Simulation summary

## rock-salt zirconium mononitride (Fm-3m, #225), dilute Cu impurity
r2SCAN results
change in crystal volume on incorporating a single copper impurity: -1.2 Å^3
heat of solution at saturation minus that from the element: 0.00 eV